With r2SCAN+rVV10, we obtain for RaGdAgTe$_3$ in Cmcm a cell volume (24 atoms) of 801.8 Å³ and a volume per atom of 33.41 Å³.

With SCAN+rVV10, we obtain for Pd$_6$AlIn in Fm-3m a conventional cell volume of 480.0 Å³ and a number of formula units Z of 4.

With PBEsol, we obtain for Nb2O5 in Fdd2 (remark: doubtful) a cell volume V of 1350 Å³, a number of atoms in the cell of 56 and a volume per atom of 24.11 Å³.

Calculations on Sr$_4$Pt$_2$Au in R-3m with PET-OMAD-S (machine-learned potential) yield a volume of the conventional unit cell (hexagonal axes) of 588.3 Å³ and a number of atoms in the cell of 21.

Calculations on Ti3Co2Cu2Al in Pmm2 with PET-OMat-S (machine-learned potential) yield a volume of the unit cell of 109.2 Å³, a number of formula units Z of 1 and a volume per atom of 13.65 Å³.

With HSE06, we obtain for BaSr$_3$Po$_4$ in Pm-3m a cell volume V of 333.2 Å³, a number of formula units Z of 1 and a volume per atom of 41.65 Å³.

Calculations on Rb2NaFeO4 in C2 with r2SCAN+U yield a volume of the conventional unit cell (Z = 2) of 282.6 Å³ and a volume per atom of 17.66 Å³.

Calculations on TiNb$_2$Mo$_6$ in P-31m with SevenNet-0 (machine-learned potential) yield a cell volume of 148.1 Å³ and a number of formula units Z of 1.

With SevenNet-0 (machine-learned potential), we obtain for NiCoPd in P3m1 a cell volume V of 37.94 Å³ and a number of formula units Z of 1.

Calculations on Cs₄MgBiP in R3m, #160 with PBE yield a unit cell volume (hexagonal axes) of 1130 Å³ and a number of formula units Z of 3.

Calculations on YTaO$_4$ in I-4m2 with r2SCAN yield a unit cell volume of 176.9 Å³ and a number of atoms in the cell of 12.

Calculations on ScAgZnAl in F-43m with SevenNet-0 (machine-learned potential) yield a volume of the conventional unit cell of 278.1 Å³ and a number of formula units Z of 4.

Calculations on SrYAuSe$_3$ in Cmcm with PET-OMAD-S (machine-learned potential) yield a conventional cell volume of 586.3 Å³ and a number of formula units Z of 4.

With PET-OMat-S (machine-learned potential), we obtain for RuRhAl in I4mm a conventional cell volume (Z = 2) of 82.84 Å³.

With MACE-MPA-0 (machine-learned potential), we obtain for AgAsO$_3$ in C2/m a conventional cell volume (Z = 4) of 259.1 Å³ and a volume per atom of 12.95 Å³.

With r2SCAN+rVV10, we obtain for ZrTeI in Pmmn a unit-cell volume of 189.7 Å³ and a number of atoms in the cell of 6.